Simulation summary

Within HISS, W3Se2Te4 (space group P-6m2, No. 187) is found to have a calculated minimum direct band gap of 0.586 eV.